DFT-r2SCAN predicts that NaTmS2 (space group R-3m) (remark: 4f levels left out) has a hull distance of 0.0 meV atom⁻¹ and a density ρ of 4.86 g/cc.

HSE06+D3(BJ) gives As2SeS2O2 (space group C2/c) a calculated Eg (direct) of 1.868 eV.

r2SCAN+rVV10 gives Rb3Ca2F7 (space group I4/mmm) a mean atomic volume of 18.4 Å³ per atom.

DFT-r2SCAN gives Ba3SrF8 (space group I4/mmm) (T/K = 300) a κ_lat (a axis) of 5.0 W/mK, a LTC along the b-axis of 5.0 W/mK and a lattice thermal conductivity along the c axis of 4.8 W/mK.

DFT-r2SCAN predicts that YSc2Mg5 (space group I4/mmm) has a dNN(Sc–Mg) of 3.07 Å, a first-neighbor distance r(Mg–Mg) of 3.18 Å and a dNN(Y–Mg) of 3.18 Å.

r2SCAN+U shifted to the HSE06 gap predicts that MnCl2F (space group C2/m) has a calculated absorption onset relative to the band gap of 0.77 eV, a direct-transition absorption onset at α = 10 × 10⁴ cm⁻¹ of 2.16 eV and a limiting efficiency of a 0.5-micrometre-thick solar cell based on the direct absorption spectrum of 12.0 %.

DFT-r2SCAN gives Ir4Si5 (space group P2_1/m) a Tc assuming an effective Coulomb repulsion μ* of 0.10 of 0.11 K and a Tc assuming an effective Coulomb repulsion μ* of 0.16 of 0.00 K.

AMSET without the carriers' screening of phonons (r2SCAN's bands fitted to HSE06's, with spin-orbit coupling) gives ScSeS (space group P-1) an n-type carrier mobility at 600 K computed with AMSET of 9 cm²/(V s), a maximum n-type power factor at 600 K (AMSET) of 19.9 μW/(cm K²), an AMSET thermopower at n = 10¹⁹ cm⁻³ and T = 600 K of -511 uV/K, a peak n-type ZT at 600 K with an assumed lattice thermal conductivity of 0.83, an AMSET electron mobility along the second-best axis at 600 K of 1 cm²/(V s) and an inverse electron lifetime due to polar phonons in the impurity-free crystal at 600 K of 244.6 per ps.

optB88-vdW predicts that SrIrRhO6 (space group P-31m) (remark: doubtful: it includes the strain energy of another functional's geometry) has an energy relative to the P312 ordering of 18.12 meV atom⁻¹.

DFT-HSE06 predicts that BaAg2VSe2S2 (space group C2) has a magnetization M of 0.13 μB/atom.

HSE06+SOC predicts that holes in InGa2N3 (space group Cc) has a maximum power factor divided by relaxation time at 300 K of 20 ×10¹⁰ W/(m K² s), a maximum power factor divided by relaxation time at 600 K of 55 ×10¹⁰ W/(m K² s) and a maximum power factor divided by relaxation time at 900 K of 86 ×10¹⁰ W/(m K² s).

r2SCAN+rVV10 gives Mn3SiSe5 (space group C222) a magnetization M of 0.00 μB/atom.